Calculated properties

r²SCAN run on CaCo2NSi2 (space group I4/mmm) finished: saturation magnetization = 0.093 T, DOS spin polarization at E_F = -14 %
r²SCAN run on NiPd6Pt2 (space group C2/m) finished: saturation magnetization = 0.32 T, DOS spin polarization at E_F = -26 %
r²SCAN run on Ba6Gd2W3O18 (space group R-3m) finished: saturation magnetization = 0.37 T
r²SCAN run on GeMn6V (space group P4/mmm) finished: saturation magnetization = 0.41 T, DOS spin polarization at E_F = -25 %
r²SCAN run on MnMo6V5 (space group Immm) finished: saturation magnetization = 0.030 T, DOS spin polarization at E_F = 4 %
r2SCAN+rVV10 run on K3CeU3Se8 (space group R-3m) finished: saturation magnetization = 0.22 T, DOS spin polarization at E_F = 100 %
r²SCAN run on Mn3Pt12Zn (space group P4/mmm) finished: saturation magnetization = 0.66 T, DOS spin polarization at E_F = 21 %
r2SCAN+U run on La2Mn3O9Sr (space group P-3m1) finished: saturation magnetization = 0.73 T, DOS spin polarization at E_F = 100 %
r2SCAN+U+rVV10 run on Cl9Cu2Rb3V (space group P-3m1) finished: saturation magnetization = 0.10 T, DOS spin polarization at E_F = -100 %
r²SCAN run on CrHfSi (space group P-62m) finished: saturation magnetization = 0.46 T, DOS spin polarization at E_F = -6 %
r2SCAN+rVV10 run on Br6CdKPu (space group P-31c) finished: saturation magnetization = 0.18 T
r²SCAN run on O6PtSr2Zn (space group R-3) finished: saturation magnetization = 0.19 T, DOS spin polarization at E_F = -98 %
r²SCAN run on CoRh (space group P4/mmm) finished: saturation magnetization = 1.39 T, DOS spin polarization at E_F = -54 %
r²SCAN run on NbMnAs (space group P-62m) finished: saturation magnetization = 0.23 T, DOS spin polarization at E_F = 23 %
r2SCAN+U run on Fe2O15P5 (space group Pc) finished: saturation magnetization = 0.043 T
r²SCAN run on Ag2BaF6 (space group P-31m) finished: saturation magnetization = 0.15 T, DOS spin polarization at E_F = -100 %